Calculations on orthorhombic calcium copper germanide CaCu₅Ge₂ [Immm, No. 71] with r²SCAN (remark: metallic, and in good metals electrons carry most of the heat) yield a bulk-to-shear modulus ratio of 2.77, a longitudinal sound velocity vL of 4.67 km/s, a transverse speed of sound of 2.31 km/s, a Debye-averaged speed of sound of 2.59 km/s, a θ_Debye of 310 K and a minimum lattice thermal conductivity of 0.84 W/m-K.
Calculations on Al on Ge's site in Ba2GeO4 [P21/c] with r2SCAN with HSE06 band edges (remark: further charges may be stable) yield a number of singly occupied orbitals in the 0 charge state of 1 and a number of singly occupied orbitals in the -1 charge state of 0.00.
Calculations on Pr2O2Se [P-3m1] (at 600 K) with r²SCAN yield a phonon frequency below which 50% of the heat is carried of 76 cm-1 and a phonon frequency below which 90% of the heat is carried of 126 cm-1.
Calculations on monoclinic C₉H₁₁N₃O₂ [Cc, No. 9] with HSE yield a calculated E_gap of 3.84 eV.